Calculated properties

compound  space group  method  remark  net magnetisation [μB per formula unit]
CrNO4  Cmcm  r2SCAN  another spin order may be lower  1.00
LaYNi8B2  P6/mmm  PBE  -  0.00
Cu$_2$P$_2$Th  P-3m1, trigonal  r2SCAN  -  0.00
cubic CaO$_3$Ru  Pm-3m, cubic  LDA  another spin order may be lower  0.78
H$_6$LuO$_6$P$_3$  C2/m, monoclinic  r2SCAN  -  0.00
Ba4LaRu3O12  C2/m  r2SCAN  -  0.00
Co$_3$Fe$_6$Ni  Amm2, orthorhombic  LDA  another spin order may be lower  19.84
MgNi$_2$O$_4$  I4$_1$/a, tetragonal  PBE  -  2.00
C$_2$Nb$_7$  P2$_1$, monoclinic  r2SCAN  -  0.00
Sc3AlB  Pm-3m  HSE06  -  0.00
FeNi$_{10}$Pt  C2/m, monoclinic  HSE12  another spin order may be lower  12.76
Cu$_3$Mn$_4$O$_{12}$Sr  Im-3, cubic  r2SCAN+U  -  9.0
Nd2Cu2Cd  Cmmm  r2SCAN  4f moments left out  0.00
Ni3Pd  I4/mmm  PBEsol  -  2.41
Ag$_2$F$_8$IrSr  P2/m, monoclinic  HSE06  another spin order may be lower  1.00
GaNSr$_2$Ti  P4/mmm, tetragonal  r2SCAN+SOC  another spin order may be lower  1.09
Ag$_3$P$_{11}$  Cm, monoclinic  r2SCAN  -  0.00
Cu$_2$F$_9$PdRb$_3$  C2, monoclinic  r2SCAN+U  -  0.00
AlCd$_2$Mn  Fm-3m, cubic  PBEsol  another spin order may be lower  3.53
CuP$_{15}$  P2$_1$/c, monoclinic  r2SCAN  -  0.00
AsK$_3$  P6$_3$/mmc, hexagonal  r2SCAN+rVV10  -  0.00
Ga$_2$HgS$_2$  C2/m, monoclinic  r2SCAN+rVV10  -  0.00
Ni2P  P-62m  vdW-DF-cx  -  0.00
CrTe$_4$Zn$_3$  I2$_1$3, cubic  r2SCAN  -  4.0